Calculated properties

AuSn2In in I-4m2, lattice fixed to that of AuAg2In / DFT (PBEsol) / ρλ figure of merit for c-axis transport: 6.797 10⁻¹⁶ Ω m²
Pd5In in P-62m / r2SCAN meta-GGA / ρλ figure of merit for c-axis transport: 15.08 10⁻¹⁶ Ω m²
D022 VNi3 / DFT (PBEsol) / ρλ figure of merit for c-axis transport: 11.23 10⁻¹⁶ Ω m²